At the r²SCAN level, Ti5C4N in R-3m shows a mean Bader basin volume (Ti) of 7.7 Å³, a mean Bader basin volume (C) of 12.4 Å³ and a mean Bader basin volume (N) of 11.8 Å³.

According to r²SCAN, harmonic, LiSi3N4 in Cmc21 has a lowest optical phonon at Γ (negative if imaginary) by r2SCAN of 98 cm⁻¹, a highest phonon at Γ without the LO shift by r2SCAN of 1215 cm⁻¹, a lowest phonon among the waves that double the cell (negative if imaginary) by r2SCAN of 65 cm⁻¹, a most imaginary phonon (negative, or 0 if there is none) by r2SCAN of 0 cm⁻¹, a top of the phonon spectrum by r2SCAN of 1223 cm⁻¹ and a mean phonon frequency by r2SCAN of 567 cm⁻¹.